Calculated properties

At the r2SCAN+rVV10 level, AsO2 (P-1) shows a nearest neighbours (As–O) of 1.72 Å. At the r2SCAN+SOC level, electrons in CsK2Ho(PO4)2 (P-3m1) shows a highest power factor over relaxation time (with a coefficient of at least 100 microvolt per K, 300 K) of 2.8 ×10¹⁰ W/(m K² s) and a highest power factor over relaxation time (with a coefficient of at least 100 microvolt per K, 600 K) of 10 ×10¹⁰ W/(m K² s). At the r2SCAN level, rock-salt TaC (Fm-3m) shows a mean phonon frequency (Ta) of 136 cm-1 and a mean phonon frequency (C) of 605 cm-1. At the r2SCAN+U level, a randomly substituted solid solution of Ti3.5V0.5O7 (P1) shows a mixing energy of -19.3 meV/atom, an interaction parameter of -0.485 eV per shared site, a net spin moment of 0.00 μB/atom, a density of 4.31 g/cm³ and a volume above Vegard's law of 0.1 %. According to r2SCAN, CrWN2 (Pmm2) (ε_biax = -1.6% in the (001) plane) has a lattice constant a of 2.712 Å, a lattice constant b of 2.743 Å, a lattice constant c of 4.853 Å, a density of 12.14 g/cm³, a mean distance to the nearest neighbour of 2.088 Å and a shortest distance from W to its first shell of neighbours of 2.115 Å. According to r2SCAN, NdBO3 (Pnma) (600 K) has a lattice thermal conductivity within one 100 nm grain (a) of 1.8 W/(m K), a lattice thermal conductivity within one 100 nm grain (b) of 2.0 W/(m K) and a lattice thermal conductivity within one 100 nm grain (c) of 1.9 W/(m K). At the HSE06 level, TlIn5S7 (P21/m) shows a computed band gap of 1.34 eV. At the r2SCAN level, the gallium-tantalum pair (GaHf–TaHf) in HfZrO4 (Pc) (compositionally ordered alloy) (remark: some electrons of Ga_Hf–Ta_Hf(-4) may be the host's own; the host may rearrange around Ga_Hf–Ta_Hf(-4)) shows a transition level above valence band (-2/-4) of 4.47 eV. At the r2SCAN level, NaBi2TaO6 (R3) (-1.5% biaxial strain in the (10-10) plane) shows a lowest optical phonon at the zone centre (negative if imaginary) of 75.35 cm⁻¹, a mean electronic relative permittivity of 5.113 and a long-wavelength refractive index (mean over directions) of 2.261. At the r2SCAN+rVV10 level, Cs2Rb2CdP2 (R-3m) shows an energy above hull of 0.0 meV/atom, a cohesive energy of 2.12 eV/atom and a density of 3.45 g/cm³. At the r2SCAN level, NaSr3RuO6 (R-3c) shows a vibrational free energy (50 K) of 55 meV/atom, a vibrational free energy (100 K) of 53 meV/atom, a vibrational free energy (200 K) of 42 meV/atom, a vibrational free energy (298 K) of 23 meV/atom, a vibrational free energy (600 K) of -74 meV/atom and a vibrational free energy (1000 K) of -260 meV/atom. At the r2SCAN level, CaAg2V4O12 (P4/nbm) (600 K) shows a lattice thermal conductivity of 1.2 W/(m K), an isotopically pure lattice thermal conductivity of 1.2 W/(m K), a lattice thermal conductivity in 100 nm grains of 1.1 W/(m K), a lattice thermal diffusivity of 0.43 mm²/s, an isochoric heat capacity of 2.70 MJ/(m³ K) and a heat capacity weighted anharmonic linewidth percent of frequency of 7.5. According to r2SCAN+rVV10, Ba6PtP (C2/m) has an elastic constant (C44) of 5.3 GPa, an elastic constant (C55) of 11.3 GPa, an elastic constant (C66) of 6.1 GPa, an elastic constant (C15) of -2.9 GPa, an elastic constant (C25) of 0.3 GPa and an elastic constant (C35) of -1.1 GPa. At the r2SCAN+U level, Li2Co(SO4)2 (P21/c) (at 300 K) shows a lattice thermal conductivity within one 100 nm grain (a) of 3.0 W/(m K), a lattice thermal conductivity within one 100 nm grain (b) of 2.1 W/(m K) and a lattice thermal conductivity within one 100 nm grain (c) of 2.8 W/(m K). At the r2SCAN+rVV10 level, C12H12Br2CuN2 (C2/c) shows a volume of 10.4 Å³ per atom. According to r2SCAN, Ba3Sr3InGa2 (P-62m) has a field gradient Vzz (Ga) of 6.54 ×10²¹ V/m², a field gradient's asymmetry (Ga) of 0.85, a quadrupole coupling size (Ga) of 27.0 MHz and a highest NQR line (Ga) of 15.1 MHz. According to r2SCAN shifted to the HSE06 gap, Rb2CuAuO4 (Amm2) has a computed onset above band gap of 0.64 eV, an onset of direct absorption at 10 per μm of 3.55 eV, a direct absorption at 589 nm of 0.00 per μm and an efficiency of an ideal solar cell 0.5 μm thick by direct absorption of 2.6 %. At the r2SCAN level, ZrZnSb2 (Amm2) shows a field gradient Vzz (Zr) of 2.53 ×10²¹ V/m², a field gradient's asymmetry (Zr) of 0.15, a quadrupole coupling size (Zr) of 10.8 MHz, a highest NQR line (Zr) of 3.22 MHz, a field gradient Vzz (Zn) of 3.41 ×10²¹ V/m² and a field gradient's asymmetry (Zn) of 0.26. At the r2SCAN level, Rb2GdF6 (P-62m) shows a quadrupole coupling size (Gd) of 102 MHz and a highest NQR line (Gd) of 50.8 MHz. According to r2SCAN, LaFeHf2N4 (Cmcm) has a mean Bader basin volume (La) of 18.1 Å³, a mean Bader basin volume (Fe) of 9.5 Å³, a mean Bader basin volume (Hf) of 10.9 Å³ and a mean Bader basin volume (N) of 13.0 Å³. According to r2SCAN+U, Sr2CoIrO6 (P-1) has an elastic constant (C44) of 41.0 GPa, an elastic constant (C55) of 47.5 GPa, an elastic constant (C66) of 59.1 GPa, an elastic constant (C14) of 10.3 GPa, an elastic constant (C15) of 9.7 GPa and an elastic constant (C16) of -18.7 GPa. According to r2SCAN+U, CaWF5 (C2/c) has a bulk modulus of 71 GPa. At the r2SCAN+rVV10 level, K2PaCl4F2 (C2/m) shows an electron density of states mass of 11 m_e, an effective density of conduction states at 300 K of 8.8e+20 per cm³, a distance to the next conduction band of its spin of 0.01 eV, a distance to the conduction bottom of the other spin of 0.40 eV, a hole density of states mass of 22 m_e and an effective density of valence states at 300 K of 2.6e+21 per cm³. At the r2SCAN+rVV10 level, SnSi7 (I-42m) shows a magnetic moment of 0.00 μB per atom. At the r2SCAN level, NaB(OH)4 (P212121) shows a bulk modulus of 38 GPa. At the r2SCAN level, KNa3Cu2P2 (Pm) shows an electron density of states mass of 0.39 m_e, an effective density of conduction states at 300 K of 6.1e+18 per cm³, a distance to the next conduction band of 0.59 eV, a hole mass of 1.1 m_e, a hole density of states mass of 1.9 m_e and an effective density of valence states at 300 K of 6.8e+19 per cm³. At the PBEsol level, YMoB4 (P6/mmm) shows a density of states within about 0.2 eV of the Fermi level of 0.291 states/eV per atom, a shear modulus (Hill average) of 205.4 GPa, a Young's modulus (Hill average) of 478.5 GPa, an elastic constant C11 of 520.7 GPa, an elastic constant C12 of 76.05 GPa and an elastic constant C13 of 132.2 GPa. According to HSE06+SOC, hole transport in Ag2CuPO4 (P1) has a Seebeck coefficient at 300 K (doping 1e+18 per cm³) of 662 μV/K, a Seebeck coefficient at 300 K (doping 1e+19 per cm³) of 464 μV/K, a Seebeck coefficient at 300 K (doping 1e+20 per cm³) of 272 μV/K and a Seebeck coefficient at 300 K (doping 1e+21 per cm³) of 107 μV/K. At the r2SCAN level, the Y12Co6Si(321) surface (Im-3) shows a work function of 3.22 eV. According to PET-OMAD-S (machine-learned potential), LaZnGa3 (I4mm) has a lowest optical phonon at the zone centre (negative if imaginary) of 34.80 cm⁻¹. According to r2SCAN+rVV10, Cd2SeS (P-4m2) has a highest mode slope of 6.2 cm-1/GPa, a highest mode Gruneisen parameter of 1.43, a least Gruneisen parameter of modes from 50 cm-1 of 1.1 and a bulk modulus of 58 GPa. At the r2SCAN+rVV10 level, non-crystalline Ge24Se65Te11 (remark: a learned potential made the glass) shows a harmonic heat capacity (100 K) of 0.208 J/(g K), a harmonic heat capacity (150 K) of 0.248 J/(g K), a harmonic heat capacity (200 K) of 0.268 J/(g K), a harmonic heat capacity (250 K) of 0.279 J/(g K), a harmonic heat capacity (300 K) of 0.285 J/(g K) and a harmonic heat capacity (400 K) of 0.292 J/(g K).